Calculated properties

DFT-HSE06 gives a Br_i center in a-Si3N4 (remark: this method failed its lab check in oxides; a learned potential made the glass) a standard deviation over sites of the transition level above valence band (+1/0) of 0.44 eV, a standard deviation over sites of the transition level above valence band (0/-1) of 0.34 eV and a standard deviation over sites of the transition level above valence band (+1/-1) of 0.38 eV.

DFT-HSE06 gives a Nb_Y center in a-YO (atomic ratio Y:O = 40:60) (remark: this method failed its lab check; a learned potential made the glass) a standard deviation over sites of the transition level above valence band (+2/+1) of 0.25 eV, a standard deviation over sites of the transition level above valence band (+1/0) of 0.27 eV, a standard deviation over sites of the transition level above valence band (0/-1) of 0.20 eV and a standard deviation over sites of the transition level above valence band (+1/-1) of 0.19 eV.

DFT-HSE06 gives a Li_i center in a-AlSiO (atomic ratio Al:Si:O = 25:12.5:62.5) (remark: this method failed its lab check; a learned potential made the glass; HSE06 spreads holes too much in silica; the carrier often lies away from the defect) a standard deviation over sites of the transition level above valence band (+1/0) of 0.26 eV.

DFT-HSE06 predicts that Os on Ta's site in amorphous Ta2O5 (remark: this method failed its lab check; a learned potential made the glass) has a standard deviation over sites of the transition level above valence band (+1/0) of 0.38 eV, a standard deviation over sites of the transition level above valence band (0/-1) of 0.23 eV, a standard deviation over sites of the transition level above valence band (-1/-2) of 0.21 eV and a standard deviation over sites of the transition level above valence band (-2/-3) of 0.39 eV.

DFT-HSE06 gives an Au_i center in a-TiO (atomic ratio Ti:O = 33.3:66.7) (remark: this method failed its lab check; a learned potential made the glass) a standard deviation over sites of the transition level above valence band (+3/+2) of 0.26 eV, a standard deviation over sites of the transition level above valence band (+2/+1) of 0.41 eV and a standard deviation over sites of the transition level above valence band (+3/+1) of 0.30 eV.